First-principles data

Task: estimate the G₀W₀@r2SCAN result for TaTiFeO6 (space group P42nm, tetragonal).
Answer: smallest direct QP gap between same-spin bands from single-shot GW on r2SCAN 3.16 eV, CBM exchange splitting ΔEex (G₀W₀/r²SCAN) 0.00 eV, G₀W₀(r²SCAN) bandgap 3.14 eV and VBM spin splitting from G0W0 with an r2SCAN starting point 0.00 eV